DFT results

| Crystal | Symmetry | Method | Result |
|---|---|---|---|
| Ti4AgC3 | P6_3/mmc | r²SCAN | unit cell volume (16 atoms) 195.2 Å³; volume per atom 12.20 Å³ |
| NiSi (nickel monosilicide) | Pmmn | r²SCAN+rVV10 | unit cell volume (Z = 2) 44.93 Å³ |
| HgTl2PbBr4 | C2/m | r²SCAN | unit cell volume 552.5 Å³; number of formula units Z 2; volume per atom 34.53 Å³ |
| YZrAl6 | P-6m2 | PBEsol | unit cell volume 143.7 Å³; number of atoms in the cell 8 |
| Ca5MgZn8O2N8 | P6_3mc | r²SCAN | unit cell volume (Z = 2) 593.8 Å³ |
| TiV2TaC4 | Pmm2 | SOGGA | unit cell volume (Z = 1) 76.60 Å³; volume per atom 9.575 Å³ |
| RuCu8 | I4/mmm | r²SCAN | unit cell volume (Z = 2) 211.7 Å³; volume per atom 11.76 Å³ |
| PbMg4S3Se2 | I4mm | PET-OMAD-S (machine-learned potential) | unit cell volume (20 atoms) 427.2 Å³ |